First-principles data

When a (110) slab of tetragonal Ga2SiS (I-42d, #122) is calculated with the study of adsorption in HSE06 (starting from r²SCAN's structures), the HSE06 adsorption energy of CO is -0.22 eV.
We ran the study of adsorption in HSE06 (starting from r²SCAN's structures) on a (010) slab of monoclinic Cu2Ga2GeSiS8 (C2, #5) (slab: large) (remark: on one of two sides that nearly tie) and found that its HSE06 adsorption energy of CO is -0.76 eV.